First-principles data

Crystal  Space group  Case  Method  Lattice thermal conductivity along c at 300 K by the Boltzmann equation in HSE06 [W/(m K)]
AlBaGaLi2N2O2  P2/m, no. 10  temperature: 300  HSE06  3.21
LaNO2Si  P4/mmm, no. 123  temperature: 300, grain: 20  HSE06  12.18